Simulation summary

Within HSE06, Na2CuInF8 (P-1) is found to have a theoretical bandgap energy of 3.09 eV.